compound, symmetry, theory, (ρλ)_max (worst transport axis) [×10⁻¹⁶ Ω m²]
hafnium triiodide (HfI₃), "P6₃/mcm, no. 193", r²SCAN+rVV10, 132